First-principles data

## Sr3VSi2O8 (space group P-3m1), neutral Sr vacancy (23-fold site), 42-atom cell
r2SCAN meta-GGA results
remark: doubtful: the result may have an error that comes from the set-up or the analysis
mean radial shift ⟨Δr⟩ of the defect's first neighbours (negative if inward): 0.164 Å

## Cr5Ir (space group P4/mmm), neutral Cr vacancy (14-fold site), 24-atom cell
DFT (PBEsol) results
mean radial shift ⟨Δr⟩ of the defect's first neighbours (negative if inward): -0.011 Å
largest atomic shift in the host crystal: 0.035 Å